Simulation summary

- AcPbLiS3 (P21/m, monoclinic): r2SCAN+rVV10 electron mass (along b) 0.49 m_e, electron mass (at 18° from a) 0.97 m_e, electron mass (at 18° from the normal to the ab plane) 3.8 m_e
- ordered Cs1.5K0.5NpTe3 (C2/m, monoclinic): r2SCAN+rVV10 electron mass (along b) 21 m_e, electron mass (at 3° from a) 36 m_e
- RhZnKF6 (Imma, orthorhombic): r2SCAN electron mass (along b) 1.1 m_e, electron mass (along a) 15 m_e, electron mass (along c) 29 m_e
- ZnO (I4cm): r2SCAN electron mass (in the ab plane) 0.25 m_e, electron mass (along c) 0.23 m_e; vs observed: ZnO (P63mc): electron mass 0.28 m_e (single crystal, in the basal plane, bare mass, magnetic field parallel to c, cyclotron resonance); ZnO (wurtzite, P63mc): electron mass 0.28 m_e (along c, 300 K)
- PuCoNiO6 (P-31c, trigonal): r2SCAN+U electron mass (in the ab plane) 9.7 m_e, electron mass (along c) 10 m_e
- In2Mg3S6 (P3m1, trigonal): r2SCAN+rVV10 electron mass (in the ab plane) 0.29 m_e, electron mass (along c) 0.36 m_e
- MoBa3O6 (P21/c, monoclinic): r2SCAN electron mass (along b) 0.80 m_e, electron mass (at 17° from a) 0.86 m_e, electron mass (at 17° from the normal to the ab plane) 1.5 m_e
- ordered Hf0.5Ti0.5NBr (Pmm2, orthorhombic): r2SCAN+rVV10 electron mass (along a) 0.32 m_e, electron mass (along b) 0.41 m_e
- SnBiLaO6 (P-31c, trigonal): r2SCAN electron mass (in the ab plane) 0.58 m_e, electron mass (along c) 0.80 m_e
- CaHfP2O8 (P-3m1, trigonal): r2SCAN electron mass (in the ab plane) 0.65 m_e, electron mass (along c) 0.90 m_e
- K3O4Cl (Immm, orthorhombic): r2SCAN electron mass (along a) 4.3 m_e, electron mass (along b) 15 m_e
- RbH3P2O6 (P-1, triclinic): r2SCAN electron mass (at 14° from [1−11]) 1.6 m_e, electron mass (at 23° from a) 2.0 m_e, electron mass (at 16° from [1−1−1]) 8.8 m_e